| formula | symmetry | case | method | remark | result |
|---|---|---|---|---|---|
| CH4FMgNa3O7P2 | P2_1/m | - | r2SCAN+rVV10 | - | elastic constant (C46) -1.7 GPa |
| A-type promethium(III) oxide | - | conduction electrons | HSE06 | - | Seebeck coefficient at 900 K (doping 1e+18 per cm³) -695 μV/K; Seebeck coefficient at 900 K (doping 1e+19 per cm³) -497 μV/K; Seebeck coefficient at 900 K (doping 1e+20 per cm³) -305 μV/K; Seebeck coefficient at 900 K (doping 1e+21 per cm³) -155 μV/K |
| Fe5Ge | P-3m1 | - | r2SCAN | - | shear modulus 45.7 GPa; Young's modulus 125 GPa; Poisson ratio 0.37; density 8.14 g/cm³; hydrostatic bulk modulus 164 GPa; universal anisotropy index 15 |
| Se2Ta4W | I4/mmm | - | r2SCAN+D4 | - | density 13.57 g/cm³; energy above competing phases 31 meV/atom; states at Fermi level 0.58 per eV per atom |
| BaO17V10 | C2/c | - | r2SCAN+U | - | mean Bader charge (Ba) 1.64 e; mean Bader charge (V) 1.98 e; mean Bader charge (O) -1.26 e |
| α-Al2O3 | R-3c | Ge on Al's site next to La on Al's site | HSE06 | some electrons of Ge_Al–La_Al(-3) may be the host's own | metastable transition level above valence band (-2/-3) 7.36 eV; metastable transition level below conduction band (-2/-3) 0.75 eV |
| Ba2Hf7O16 | R-3 | - | r2SCAN | without LO-TO splitting | highest zone-center phonon 772 cm⁻¹ |
| Co2Ni(110) | I4/mmm | 8.6 Å thick layer | PBEsol | - | work function 4.88 eV |
| Fe3Ga2Mn3 | P-4m2 | - | r2SCAN | - | largest atomic moment 3.55 μB; magnetisation 0.82 T; size of the spin polarisation at Fermi level 32 %; lead of parallel spins over the best other order -39 meV per magnetic atom |
| Al2As2Cs2O9 | P-1 | - | r2SCAN | - | elastic constant (C44) 12.0 GPa; elastic constant (C55) 24.6 GPa; elastic constant (C66) 20.3 GPa; elastic constant (C14) -1.6 GPa; elastic constant (C15) 0.3 GPa; elastic constant (C16) 1.6 GPa |
| AgIn3P2Te2 | P-4m2 | - | G0W0 from r2SCAN | - | theoretical band gap by G0W0 0.72 eV |
| F6IrLiNi | P4_2nm | - | r2SCAN+U | - | volume 11.2 Å³ per atom |
| Cu6O8Sn | Fm-3m | - | r2SCAN+U | - | shear modulus 42 GPa; Young's modulus 114 GPa |
| CoPt2Sc | P4/mmm | - | r2SCAN | - | magnetic moment 0.00 μB per atom |
| Br6Mn2Pb | C2/m | two-dimensional (2D) nanosheet, number of layers: 2 | r2SCAN+D3(BJ) | - | surface ionization energy 6.63 eV |
| Ca2Rh4SbSn3 | P-4m2 | - | r2SCAN | - | electrons per atom (filled shells, Sb 5s) 1.6; band centre from the Fermi level (filled shells, Sb 5s) -10.23 eV; electrons per atom (filled shells, Sb 5p) 3.5; band centre from the Fermi level (filled shells, Sb 5p) -3.87 eV |